r2SCAN meta-GGA gives monoclinic Na$_{3}$Er$_{2}$PuS$_{6}$ (space group C2/m, #12) a sizes of spin moments without 4f moments (with spin-orbit coupling, Pu) of 4.55 μB.